At the r²SCAN level, Ba1 Ge1 K2 Te4 (P-42_1c) shows a magnetic moment per formula unit of 0.00 μB. According to r²SCAN, Mo1 W31 (Fm-3m) has a magnetic moment per formula unit of 0.00 μB. According to r²SCAN, As1 Ga1 Ru4 Ti2 (P4/mmm) has a magnetic moment per formula unit of 0.00 μB. At the HSE level, CaB2C6 (Fmm2) shows a magnetic moment per formula unit of 0.00 μB. At the MS-B86bl level, Ag1 Co2 Ni5 (P2) (remark: another spin order may be lower) shows a magnetic moment per formula unit of 6.96 μB. According to r²SCAN, C1 Mo2 N1 Nb6 (Fm-3m) has a magnetic moment per formula unit of 0.00 μB. According to r²SCAN, In3 La2 Pt4 (Cmce) has a magnetic moment per formula unit of 0.00 μB. According to r²SCAN, CuTiTaO5 (C2/m) has a magnetic moment per formula unit of 0.00 μB. According to r²SCAN, Ag2 In2 Se3 Te1 (C2) has a magnetic moment per formula unit of 0.00 μB. According to r²SCAN, N6 Np2 Pu1 Sr3 (C2/m) has a magnetic moment per formula unit of 10.00 μB. At the LDA level, Fe1 La2 Mn1 O6 (Fm-3m) (remark: another spin order may be lower) shows a magnetic moment per formula unit of 7.0 μB. According to r²SCAN+rVV10, As1 F1 Ti2 (Pc) (remark: the magnetic order is undecided) has a magnetic moment per formula unit of 0.31 μB. At the r²SCAN+rVV10 level, Au4MoTe4 (P3) shows a magnetic moment per formula unit of 0.00 μB. According to rVV10+U, hexagonal perovskite rubidium nickel chloride (remark: other calculations of this phase find no net moment) has a magnetic moment per formula unit of 2.0 μB. According to r²SCAN, Ba3 Ni2 O8 Sr1 (Amm2) (remark: another spin order may be lower) has a magnetic moment per formula unit of 1.21 μB. According to HSE12, Cu2Sb-type manganese aluminum germanide (P4/nmm) has a magnetic moment per formula unit of 3.78 μB. According to r²SCAN+rVV10, Mn3 N1 (P6_322) (remark: not the ground state) has a magnetic moment per formula unit of 9.17 μB. At the BEEF-vdW level, Cd1 K2 Ni1 S4 Sr1 (Cm) (remark: another spin order may be lower) shows a magnetic moment per formula unit of 2.00 μB. According to LDA, CoNiZnSn (F-43m) has a magnetic moment per formula unit of 0.00 μB. At the r²SCAN level, α-copper gallium oxide shows a magnetic moment per formula unit of 0.00 μB. At the r²SCAN level, O4 Ra2 Si1 (P2_13) shows a magnetic moment per formula unit of 0.00 μB. At the r²SCAN+U level, Fe1 K1 La1 O4 (P4/nmm) shows a magnetic moment per formula unit of 0.00 μB. At the LDA level, Ba2RuSnO6 (Fm-3m) (remark: other calculations of this phase find no net moment) shows a magnetic moment per formula unit of 2.04 μB. At the HSE level, Fe1 Rh2 S4 (P-1) shows a magnetic moment per formula unit of 0.00 μB.